| Compound | Symmetry | System | Functional | Result |
|---|---|---|---|---|
| Ba2MgZn2 | C2/c | - | r2SCAN meta-GGA | energy above hull 36 meV/atom; cohesive energy 1.88 eV/atom; states at Fermi level 0.98 per eV per atom; unenhanced Sommerfeld coefficient 11.50 mJ/(mol K²); density 4.38 g/cm³ |
| Ti2CuAl3 | R-3m, no. 166 | +2.25% biaxial strain in the (11-20) plane, other dimensions held | PBEsol+DMFT | electronic heat capacity coefficient γ 19.248 mJ/(mol K²) |
| TiNb2B2 (100) | P4/mbm, no. 127 | 12.2 Å film | PBEsol+DMFT | electronic heat capacity coefficient γ 13.060 mJ/(mol K²) |
| SrScAs | I4/mmm | - | r2SCAN+rVV10 | energy above hull 40 meV/atom; cohesive energy 4.17 eV/atom; states at Fermi level 0.54 per eV per atom; unenhanced Sommerfeld coefficient 3.81 mJ/(mol K²); density 4.43 g/cm³ |
| CuMnSbS4 | Imma, no. 74 | - | r2SCAN meta-GGA | energy above hull 43 meV/atom; cohesive energy 3.57 eV/atom; states at Fermi level 0.37 per eV per atom; unenhanced Sommerfeld coefficient 6.16 mJ/(mol K²); density 4.45 g/cm³; formation energy with spin-orbit coupling -0.500 eV/atom |
| GdY3O6 | C2, no. 5 | - | r2SCAN meta-GGA | isochoric heat capacity (50 K) 27 J/(mol K); isochoric heat capacity (100 K) 82 J/(mol K); isochoric heat capacity (200 K) 165 J/(mol K); isochoric heat capacity (298 K) 203 J/(mol K); isochoric heat capacity (600 K) 236 J/(mol K); isochoric heat capacity (1000 K) 244 J/(mol K) |
| MgB2C2 | Cmce, no. 64 | - | r2SCAN meta-GGA | isochoric heat capacity (50 K) 3.0 J/(mol K); isochoric heat capacity (100 K) 15.5 J/(mol K); isochoric heat capacity (200 K) 41.0 J/(mol K); isochoric heat capacity (298 K) 62.0 J/(mol K); isochoric heat capacity (600 K) 98.5 J/(mol K); isochoric heat capacity (1000 K) 113.5 J/(mol K) |
| TiNb2Si6 | C222, no. 21 | - | r2SCAN meta-GGA | energy above hull 0.0 meV/atom; cohesive energy 5.60 eV/atom; states at Fermi level 0.23 per eV per atom; unenhanced Sommerfeld coefficient 4.95 mJ/(mol K²); density 5.16 g/cm³ |
| Ta2Nb3In | P4/mmm, no. 123 | - | r2SCAN meta-GGA | energy above hull 29 meV/atom; cohesive energy 6.30 eV/atom; states at Fermi level 0.77 per eV per atom; unenhanced Sommerfeld coefficient 10.92 mJ/(mol K²); density 11.27 g/cm³; formation energy with spin-orbit coupling -0.035 eV/atom |
| Ti2ScN | R-3m | - | PBEsol+DMFT | electronic heat capacity coefficient γ 11.696 mJ/(mol K²) |
| NiPtIn4 | P4/mmm, no. 123 | - | r2SCAN meta-GGA | energy above hull 13 meV/atom; cohesive energy 3.71 eV/atom; states at Fermi level 0.40 per eV per atom; unenhanced Sommerfeld coefficient 5.58 mJ/(mol K²); density 9.52 g/cm³; formation energy with spin-orbit coupling -0.380 eV/atom |
| Sc2Ni3Si5 | Cmc21 | - | r2SCAN meta-GGA | energy above hull 67 meV/atom; cohesive energy 5.20 eV/atom; states at Fermi level 0.26 per eV per atom; unenhanced Sommerfeld coefficient 6.1 mJ/(mol K²); density 4.93 g/cm³ |